| Crystal | Symmetry | Theory | Single-crystal elastic constant C44 [GPa] | ν (Hill average) | Polycrystalline longitudinal elastic wave velocity vl [km/s] | Polycrystalline shear wave velocity [km/s] | Elastic-constant Debye temperature TD [K] |
|---|---|---|---|---|---|---|---|
| hexagonal Ru-Pt compound Ru9Pt | P-6m2 | PET-OMat-S (machine-learned potential) | 125.1 | 0.274 | 6.126 | 3.420 | 470.7 |
| cubic Nb-Mn-Fe-Sn compound NbMnFeSn | F-43m | HISS | 165.7 | 0.224 | 6.798 | 4.052 | 555.6 |
| Y3Mg2In | P4/mmm | PET-OMAD-S (machine-learned potential) | 42.76 | 0.307 | 4.018 | 2.122 | 238.0 |
| Li2CdZnAs2 | R3m | PET-MAD-S 1.6 (machine-learned potential) | 35.20 | 0.216 | 4.576 | 2.755 | 340.8 |
| MgHgSn2As4 | I-4 | PET-OMat-S (machine-learned potential) | 28.84 | 0.294 | 3.671 | 1.981 | 213.8 |
| tetragonal Ta-W compound TaW7 | P4/mmm | PET-OMAD-S (machine-learned potential) | 116.6 | 0.324 | 4.726 | 2.411 | 319.8 |
| tetragonal Y-Zn-Ga compound YZn2Ga2 | P4/nmm | SevenNet-0 (machine-learned potential) | 12.37 | 0.426 | 3.728 | 1.342 | 171.4 |
| rhombohedral Mg2Zn3S4Te | R3m | SevenNet-0 (machine-learned potential) | 2.18 | 0.423 | 4.361 | 1.594 | 189.2 |
| trigonal NbWMoO9 (niobium tungsten molybdenum oxide) | P3m1 | PET-OMat-S (machine-learned potential) | 31.53 | 0.373 | 6.391 | 2.880 | 393.3 |
| rhombohedral InBiSe2 (indium bismuth selenide) | R-3m | r²SCAN | 32.41 | 0.253 | 3.124 | 1.797 | 194.0 |
| hexagonal Ag-Ni-Cu compound AgNi2Cu3 | P6/mmm | PET-OMat-S (machine-learned potential) | 48.28 | 0.311 | 4.933 | 2.586 | 363.7 |
| tetragonal Na2Mg2PAs | P4mm | PET-MAD-S 1.6 (machine-learned potential) | 26.06 | 0.202 | 5.612 | 3.429 | 402.6 |